Calculated properties

Task: estimate the DFT (r2SCAN) result for MgAg3Zn3 (space group P63/m).
Answer: dip position in the reflection spectrum 480 nm and reflectance R(λ_dip) 54 %

Task: estimate the DFT (r2SCAN) result for Y3GaSi3 (space group Imm2, orthorhombic).
Answer: dip position in the reflection spectrum 410 nm and reflectance R(λ_dip) 41 %